Simulation summary

Ag3ITe (R3, rhombohedral)
functional: r²SCAN+rVV10 shifted to the HSE06 gap
theoretical onset above band gap: 0.04 eV
onset of direct absorption at 10 per μm: 2.62 eV
direct absorption at 589 nm: 6.4 per μm
efficiency of an ideal solar cell 0.5 μm thick by direct absorption: 28.7 %

Ag2Ba2F2SSe (P4mm, tetragonal)
functional: r²SCAN shifted to the HSE06 gap
theoretical onset above band gap: 0.04 eV
onset of direct absorption at 10 per μm: 3.70 eV
direct absorption at 589 nm: 0.00 per μm
efficiency of an ideal solar cell 0.5 μm thick by direct absorption: 13.5 %

K2HgSe2 (C2/m)
functional: r²SCAN+rVV10 shifted to the HSE06 gap
theoretical onset above band gap: 0.56 eV
onset of direct absorption at 10 per μm: 4.12 eV
direct absorption at 589 nm: 0.00 per μm
efficiency of an ideal solar cell 0.5 μm thick by direct absorption: 2.9 %

O13P2V4 (P1, triclinic)
functional: r²SCAN+U shifted to the HSE06 gap
theoretical onset above band gap: 0.10 eV
onset of direct absorption at 10 per μm: 2.82 eV
direct absorption at 589 nm: 0.00 per μm
efficiency of an ideal solar cell 0.5 μm thick by direct absorption: 7.9 %

Cl2I4K2Mo (C2/m, monoclinic)
functional: r²SCAN+U+rVV10 shifted to the HSE06 gap
theoretical onset above band gap: 0.18 eV
onset of direct absorption at 10 per μm: 1.48 eV
direct absorption at 589 nm: 5.3 per μm
efficiency of an ideal solar cell 0.5 μm thick by direct absorption: 22.4 %

Rb2Ca2BiP (P4mm)
functional: r²SCAN+rVV10 shifted to the HSE06 gap
theoretical onset above band gap: 0.10 eV
onset of direct absorption at 10 per μm: 2.53 eV
direct absorption at 589 nm: 2.1 per μm
efficiency of an ideal solar cell 0.5 μm thick by direct absorption: 24.3 %

K2PbHgBr6 (potassium lead mercury bromide) (R3, rhombohedral)
functional: r²SCAN+rVV10 shifted to the HSE06 gap
theoretical onset above band gap: 0.65 eV
onset of direct absorption at 10 per μm: 2.82 eV
direct absorption at 589 nm: 0.00 per μm
efficiency of an ideal solar cell 0.5 μm thick by direct absorption: 5.0 %

Li4BiSc3S8 (lithium bismuth scandium sulfide) (R-3m, rhombohedral)
functional: r²SCAN shifted to the HSE06 gap
theoretical onset above band gap: 0.68 eV
onset of direct absorption at 10 per μm: 3.38 eV
direct absorption at 589 nm: 0.00 per μm
efficiency of an ideal solar cell 0.5 μm thick by direct absorption: 3.4 %

AgAsBaTe3 (P21/m, monoclinic)
functional: r²SCAN+rVV10 shifted to the HSE06 gap
theoretical onset above band gap: 0.81 eV
onset of direct absorption at 10 per μm: 1.87 eV
direct absorption at 589 nm: 24 per μm
efficiency of an ideal solar cell 0.5 μm thick by direct absorption: 12.0 %

Rb2BaCd2Se4 (rubidium barium cadmium selenide) (C2/m, monoclinic)
functional: r²SCAN+rVV10 shifted to the HSE06 gap
theoretical onset above band gap: 0.18 eV
onset of direct absorption at 10 per μm: 3.52 eV
direct absorption at 589 nm: 0.00 per μm
efficiency of an ideal solar cell 0.5 μm thick by direct absorption: 14.9 %

Tl2Ni3PtSe6 (P-3m1)
functional: r²SCAN shifted to the HSE06 gap
theoretical onset above band gap: 0.53 eV
onset of direct absorption at 10 per μm: 1.58 eV
direct absorption at 589 nm: 37 per μm
efficiency of an ideal solar cell 0.5 μm thick by direct absorption: 18.5 %

RaCaMgP2 (radium calcium magnesium phosphide) (Cmc21, orthorhombic)
functional: r²SCAN+rVV10 shifted to the HSE06 gap
theoretical onset above band gap: 0.64 eV
onset of direct absorption at 10 per μm: 2.53 eV
direct absorption at 589 nm: 1.6 per μm
efficiency of an ideal solar cell 0.5 μm thick by direct absorption: 19.1 %